First-principles data

DFT (PBE) run on orthorhombic TaNi3 in Pmmn finished: unit cell volume = 98.95 Å³, number of formula units Z = 2, volume per atom = 12.37 Å³
rigid-ion Morse (force field) run on ilmenite-type MgSnO3 in R-3 finished: cell volume (hexagonal axes, 30 atoms) = 343.6 Å³
rVV10 run on monoclinic Zr2S2SeTe in Cm (remark: doubtful: it relaxed to a cell whose proportions differ from the given one's by over 8%) finished: unit cell volume = 310.3 Å³, number of atoms in the cell = 12, volume per atom = 25.86 Å³
DFT-LDA run on tetragonal Li2Mg in I4/mmm finished: unit cell volume = 113.2 Å³, number of formula units Z = 2
MACE-MPA-0 (machine-learned potential) run on cubic PtAs2 in Pa-3 finished: unit-cell volume = 220.6 Å³, number of atoms in the cell = 12, volume per atom = 18.38 Å³
PBE+D3(BJ) run on monoclinic Hf4S5Te3 in Pm finished: cell volume V (12 atoms) = 295.6 Å³
PET-OMat-S+D3(BJ) (machine-learned potential) run on monoclinic K3RbAg2Bi2 in Pm finished: volume of the conventional unit cell = 284.4 Å³, number of formula units Z = 1, volume per atom = 35.56 Å³
DFT (PBEsol) run on rhombohedral Li7TiO6 in R3 finished: unit cell volume (hexagonal axes, Z = 3) = 371.6 Å³
r²SCAN+D4 run on rhombohedral HfNF in R-3m finished: unit cell volume (hexagonal axes) = 206.1 Å³, number of atoms in the cell = 18
r2SCAN meta-GGA run on EuGd2BeO5 in P21/c finished: volume of the unit cell (Z = 4) = 433.4 Å³
mBEEF run on monoclinic Al2Ga2NPAs2 in C2 finished: conventional cell volume = 297.5 Å³, number of formula units Z = 2
PET-MAD-S 1.6 (machine-learned potential) run on orthorhombic TaNb3C4 in Pmm2 finished: cell volume (16 atoms) = 185.5 Å³, volume per atom = 11.59 Å³
PET-MAD-S 1.6 (machine-learned potential) run on tetragonal Na2GaF5 in P4/mmm finished: unit cell volume = 113.9 Å³, number of atoms in the cell = 8
PBE+D3(BJ) run on trigonal W2S3Se in P-3m1 finished: volume of the conventional unit cell = 215.9 Å³, number of atoms in the cell = 12, volume per atom = 18.00 Å³
r2SCAN meta-GGA run on tetragonal Rh2IrPt in P4/mmm finished: volume of the unit cell = 56.92 Å³, number of atoms in the cell = 4
optB88-vdW run on β-Sn in I41/amd finished: cell volume = 114.1 Å³, number of atoms in the cell = 4
r2SCAN meta-GGA run on Ti4GaGe in P4/mmm finished: unit cell volume = 96.17 Å³, number of formula units Z = 1
BLYP run on orthorhombic KVO3 in Pbcm finished: cell volume V = 351.2 Å³, number of formula units Z = 4, volume per atom = 17.56 Å³
DFT (PBE) run on Sn2GeC in P3m1 finished: cell volume V = 92.43 Å³, number of formula units Z = 1
MACE-MPA-0 (machine-learned potential) run on monoclinic HfSnGeSiO8 in C2 finished: cell volume = 927.5 Å³, number of atoms in the cell = 48, volume per atom = 19.32 Å³
PET-MAD-S 1.6 (machine-learned potential) run on HfZr in P-6m2 finished: unit cell volume = 46.08 Å³, number of atoms in the cell = 2
PET-OMAD-S (machine-learned potential) run on triclinic Ag2Ga2STe3 in P1 finished: unit cell volume = 219.2 Å³, number of atoms in the cell = 8, volume per atom = 27.41 Å³
r2SCAN meta-GGA run on 4H-SiC finished: cell volume V = 82.59 Å³, number of atoms in the cell = 8
DFT (PBEsol) run on tetragonal V7Ge in I4/mmm finished: unit-cell volume (Z = 2) = 209.2 Å³
DFT (PBEsol) run on rhombohedral Cd3HgSe4 in R3m finished: cell volume V (hexagonal axes) = 682.4 Å³, number of formula units Z = 3
DFT-LDA run on α-TiNBr in Pmmn finished: conventional cell volume = 103.7 Å³, number of atoms in the cell = 6
r2SCAN meta-GGA run on RbB6 in Pm-3m finished: volume of the unit cell (7 atoms) = 77.42 Å³, volume per atom = 11.06 Å³
r2SCAN meta-GGA run on Ca2Cu3Zn14 in R-3m finished: volume of the conventional unit cell (hexagonal axes) = 869.2 Å³, number of atoms in the cell = 57, volume per atom = 15.25 Å³
r2SCAN meta-GGA run on tetragonal Hf2Si2TeSe in P4mm finished: volume of the unit cell = 124.8 Å³, number of atoms in the cell = 6, volume per atom = 20.81 Å³
HSE06 hybrid DFT run on kesterite Cu2MgSnSe4 finished: cell volume V = 389.0 Å³, number of formula units Z = 2
PET-OMat-S (machine-learned potential) run on rhombohedral Sb in R-3m finished: cell volume (hexagonal axes, 6 atoms) = 192.2 Å³, volume per atom = 32.04 Å³
DFT (PBEsol) run on FeB-type TiSi in Pnma finished: unit cell volume (8 atoms) = 116.1 Å³